{"formula": "HfAg₃NaSe₄", "sg": "No. 215", "xc": "r²SCAN+rVV10", "isochoric specific heat at 298 K [J/(g K)]": 0.257}